Calculated properties

crystal  symmetry  functional  remark  result
Rh2 S1  Fm-3m  DFT-PBEsol  -  total magnetization 0.00 μB per formula unit
MoReB2  Amm2  DFT (r2SCAN)  -  magnetic moment per formula unit 0.00 μB
NaCoIrO4  P4122  DFT (r2SCAN)  another spin order may be lower  magnetic moment 2.78 μB/formula unit
Al1 Ba2 Pt1 Si2  P-6m2  DFT (r2SCAN)  -  total spin moment per formula unit 0.00 μB
As1 C1 Cr3  Cmcm  DFT (r2SCAN)  -  magnetic moment 2.98 μB/formula unit
Ga1 Se4 Ta4 Te4  F-43m  DFT (r2SCAN)  the magnetic order is undecided  total magnetic moment per formula unit 0.94 μB
As3 In2 P3  R3m  r2SCAN+rVV10  -  net magnetic moment 0.00 μB per formula unit
Bi2 Fe1 O6 Ru1  Pmm2  rev-vdW-DF2  doubtful; another spin order may be lower  total spin moment 3.29 μB per formula unit
In7 Na2 Ni3  P-3m1  DFT (r2SCAN)  -  magnetic moment per formula unit 0.00 μB
Cd2 Hf4 Hg1 N2 Tl1  C2/m  DFT (LDA)  -  magnetic moment 0.00 μB/formula unit
K1 Ru2 Sb2  I4/mmm  r2SCAN+rVV10  -  magnetic moment per formula unit 0.00 μB
Au2 Ge2 Na1 Th1  P-3m1  DFT-PBE  -  total magnetic moment 0.00 μB per formula unit
F6 Hg1 Rh1  R-3  N12  other calculations of this phase find no net moment  total magnetic moment per formula unit 1.00 μB
Rb3TlH6  P21/c  DFT (r2SCAN)  -  total spin moment per formula unit 0.00 μB
B2 Fe1  Pnma  DFT (r2SCAN)  -  net moment 0.00 μB/formula unit
K1 Li1 Pt1 Se3  C2/m  DFT-PBE  -  magnetic moment 0.00 μB/formula unit
Ba1 Bi1 Sn2  R-3m  r2SCAN+rVV10  -  magnetic moment 0.00 μB per formula unit
Cr1 Ga3 Ni2 O8  P1  DFT (r2SCAN)  -  net magnetic moment 0.01 μB/formula unit
chalcopyrite CuAlSe2  I-42d  r2SCAN+rVV10  -  magnetic moment 0.00 μB/formula unit
In4 O12 Pb3  R3  DFT (r2SCAN)  -  total magnetic moment 0.00 μB per formula unit
BaTb2O4  Pnma  DFT (r2SCAN)  4f moments left out  magnetic moment per formula unit 0.00 μB
As2 O5  Pnna  DFT (r2SCAN)  -  magnetic moment 0.00 μB per formula unit
Co3 Ir1 Nb1 Ta1  R3m  DFT (r2SCAN)  another spin order may be lower  total spin moment per formula unit 4.92 μB
Co1 Pt1  P21/m  DFT (r2SCAN)  another spin order may be lower  total magnetic moment 2.46 μB per formula unit
Mn1 Sb1 Te1  P21/c  PBEsol+SOC  -  total magnetic moment 1.43 μB/formula unit
Al2 Be1 O6 Ti1  Pnma  DFT (r2SCAN)  -  magnetic moment 0.00 μB/formula unit
Co1 Cu1 Mn1 Ni5  Pmmm  DFT (r2SCAN)  another spin order may be lower  magnetic moment 8.23 μB/formula unit
As3 Ba3 Rh1  P63/mmc  DFT (r2SCAN)  -  magnetic moment 0.00 μB/formula unit
Fe1 Ni1 Rh2  P4/mmm  DFT (r2SCAN)  -  magnetic moment per formula unit 5.4 μB
Mn1 Se1 Te1  P3m1  rVV10  -  total magnetization per formula unit 3.03 μB
Be1 O6 P2  P6222  r2SCAN+rVV10  -  magnetic moment 0.00 μB/formula unit
Pd1 Tm1 Y1  Pnma  DFT (r2SCAN)  4f moments left out  total magnetic moment 0.00 μB/formula unit